Simulation summary

We ran DFT-PBE on BeB4 (Cmc21) and found that its density ρ is 2.60 g/cm³, its cohesion energy is 5.50 eV atom⁻¹ and its total density of states (TDOS) at E_F is 0.10 per eV per atom. Measurements on BeB4 (tetragonal) find a density of 2.57 g/cm³ (300 K, pycnometric).
We ran DFT-r2SCAN on KTi2OTe2 (P4/mmm) and found that its E_f is -1.67 eV atom⁻¹.
When AgSbP2S6 (R-3) is calculated with DFT-r2SCAN, the static ε_r is 25.7.
We ran DD-RSH-CAM on alpha-V2O5 (Pmmn) and found that its computed electronic band gap is 4.77 eV. Measurements on it find a band gap of 2.2 eV.
When LiScZrO4 (Pnma) is calculated with DFT-r2SCAN, the E_f is -3.39 eV atom⁻¹.
We ran DFT-PBEsol on Au2S (Pn-3m) and found that its computed minimum direct band gap is 1.940 eV.
When omeiite (OsAs2) (Pnnm) (temperature: 300) is calculated with DFT-r2SCAN, the four-phonon scattering rate of heat-carrying phonons normalized to their total rate at room temperature (Boltzmann equation, r2SCAN functional) is 4 % and the Λ_50 at room temperature (phonon BTE, r2SCAN) is 61.0 nm.
When TlBa2BiTe4 (Cmmm) is calculated with DFT-r2SCAN, the volume is 40.5 Å³ per atom.
We ran DFT-r2SCAN on Ca3ZnN4 (P4/mmm) and found that its density ρ is 3.27 g/cm³, its E_compound − E_competing phases is 92 meV/atom, its cohesion energy is 4.04 eV atom⁻¹ and its total density of states (TDOS) at E_F is 0.31 per eV per atom.
We ran DFT-r2SCAN on BeGeF4 (P21) and found that its E_f is -2.81 eV atom⁻¹.
We ran DFT-r2SCAN on BaAu2 (P6/mmm) and found that its DOS within ~0.2 eV of E_F is 0.318 states/eV per atom, its average Fermi velocity is 6.253 10⁵ m/s, its direction-averaged ω_p is 4.184 eV, its in-plane Drude plasma frequency is 4.600 eV, its Drude plasma energy ħω_p along the c axis is 3.192 eV and its direction-averaged ρλ is 24.28 10⁻¹⁶ Ω m².
When Ca3In2P4 (Pnnm) is calculated with r²SCAN+rVV10, the volume is 23.7 Å³ per atom.